First-principles data

formula; symmetry; method; result
Fr3Ca2I2Cl5; I4/mmm; r2SCAN+rVV10; "calcium electric field gradient (V_zz) 0.131 ×10²¹ V/m²; electric field gradient asymmetry η at the calcium nucleus 0.00; abs(C_Q) for Ca 0.129 MHz; highest Ca NQR frequency 0.028 MHz; iodine electric field gradient (V_zz) 7.95 ×10²¹ V/m²; electric field gradient asymmetry η at the iodine nucleus 0.00"
Pd7InBi2As2; C2/m; r2SCAN; "bismuth electric field gradient (V_zz) -19.7 ×10²¹ V/m²; electric field gradient asymmetry η at the bismuth nucleus 0.13; abs(C_Q) for Bi 201 MHz; highest Bi NQR frequency 33.5 MHz; arsenic electric field gradient (V_zz) -6.55 ×10²¹ V/m²; electric field gradient asymmetry η at the arsenic nucleus 0.03"
ZrRuZn11; C2/m; r2SCAN; "zirconium electric field gradient (V_zz) -6.78 ×10²¹ V/m²; electric field gradient asymmetry η at the zirconium nucleus 0.10; abs(C_Q) for Zr 28.9 MHz; highest Zr NQR frequency 8.64 MHz; ruthenium electric field gradient (V_zz) 2.79 ×10²¹ V/m²; electric field gradient asymmetry η at the ruthenium nucleus 0.18"
ordered Mg0.2Cd0.8S; I-4; r2SCAN+rVV10; "magnesium electric field gradient (V_zz) 0.03 ×10²¹ V/m²; electric field gradient asymmetry η at the magnesium nucleus 0.00; abs(C_Q) for Mg 0.147 MHz; highest Mg NQR frequency 0.044 MHz; cadmium electric field gradient (V_zz) 0.70 ×10²¹ V/m²; electric field gradient asymmetry η at the cadmium nucleus 0.83"
C6H16Cl2GeP2; C2/c; r2SCAN+rVV10; "germanium electric field gradient (V_zz) 16.1 ×10²¹ V/m²; electric field gradient asymmetry η at the germanium nucleus 0.95; abs(C_Q) for Ge 76.4 MHz; highest Ge NQR frequency 11.8 MHz; phosphorus electric field gradient (V_zz) -3.81 ×10²¹ V/m²; electric field gradient asymmetry η at the phosphorus nucleus 0.17"
Cs2TiS3; Cmcm; r2SCAN+rVV10; "cesium electric field gradient (V_zz) -5.92 ×10²¹ V/m²; electric field gradient asymmetry η at the cesium nucleus 0.74; abs(C_Q) for Cs 0.491 MHz; highest Cs NQR frequency 0.099 MHz; titanium electric field gradient (V_zz) -1.26 ×10²¹ V/m²; electric field gradient asymmetry η at the titanium nucleus 0.95"
Cs4Y3ScTe8; R-3m; r2SCAN+rVV10; "yttrium electric field gradient (V_zz) 0.73 ×10²¹ V/m²; electric field gradient asymmetry η at the yttrium nucleus 0.32; scandium electric field gradient (V_zz) -0.046 ×10²¹ V/m²; electric field gradient asymmetry η at the scandium nucleus 0.00; abs(C_Q) for Sc 0.247 MHz; highest Sc NQR frequency 0.053 MHz"
Y7Ni2S2; Imm2; r2SCAN; "nickel electric field gradient (V_zz) 4.11 ×10²¹ V/m²; abs(C_Q) for Ni 16.1 MHz; highest Ni NQR frequency 8.46 MHz"
MnRuSn4; I4/mcm; r2SCAN; "manganese electric field gradient (V_zz) -6.63 ×10²¹ V/m²; electric field gradient asymmetry η at the manganese nucleus 0.00; abs(C_Q) for Mn 52.9 MHz; highest Mn NQR frequency 15.9 MHz; ruthenium electric field gradient (V_zz) -0.65 ×10²¹ V/m²; electric field gradient asymmetry η at the ruthenium nucleus 0.00"
K2NaInI6; R3; r2SCAN+rVV10; "sodium electric field gradient (V_zz) 0.149 ×10²¹ V/m²; electric field gradient asymmetry η at the sodium nucleus 0.00; abs(C_Q) for Na 0.374 MHz; highest Na NQR frequency 0.187 MHz; indium electric field gradient (V_zz) 0.34 ×10²¹ V/m²; electric field gradient asymmetry η at the indium nucleus 0.00"
delafossite AgScO2; R-3m; r2SCAN; "oxygen electric field gradient (V_zz) 5.55 ×10²¹ V/m²; electric field gradient asymmetry η at the oxygen nucleus 0.00; abs(C_Q) for O 3.43 MHz; highest O NQR frequency 1.03 MHz"
Y2Rh5GaB2; P4/mbm; r2SCAN; "boron electric field gradient (V_zz) -0.36 ×10²¹ V/m²; electric field gradient asymmetry η at the boron nucleus 0.55; abs(C_Q) for B 0.351 MHz; highest B NQR frequency 0.184 MHz"
CaPdAl5; P4/mmm; r2SCAN; "calcium electric field gradient (V_zz) 0.47 ×10²¹ V/m²; electric field gradient asymmetry η at the calcium nucleus 0.00; abs(C_Q) for Ca 0.463 MHz; highest Ca NQR frequency 0.099 MHz"
RbAgZrTe2S; P2_1/m; r2SCAN+rVV10; "zirconium electric field gradient (V_zz) -3.80 ×10²¹ V/m²; electric field gradient asymmetry η at the zirconium nucleus 0.93; abs(C_Q) for Zr 16.2 MHz; highest Zr NQR frequency 4.32 MHz; sulfur electric field gradient (V_zz) -1.96 ×10²¹ V/m²; electric field gradient asymmetry η at the sulfur nucleus 0.10"
Tl2UTe2O8; P-1; r2SCAN; "uranium electric field gradient (V_zz) 83.8 ×10²¹ V/m²; electric field gradient asymmetry η at the uranium nucleus 0.24"
Ti3B2; P4/mbm; r2SCAN; "boron electric field gradient (V_zz) 0.38 ×10²¹ V/m²; electric field gradient asymmetry η at the boron nucleus 0.44; abs(C_Q) for B 0.373 MHz; highest B NQR frequency 0.193 MHz"